Calculated properties

La2Al7 [C2/m]; DFT (r2SCAN); lowest zone-center optical phonon frequency: 24 cm-1; ω<sub>max</sub>(Γ) without LO-TO splitting: 336 cm-1
NiK<sub>2</sub>O<sub>2</sub> [I4/mmm]; r2SCAN+U; lowest zone-center optical phonon frequency: 87 cm-1; ω<sub>max</sub>(Γ) without LO-TO splitting: 832 cm-1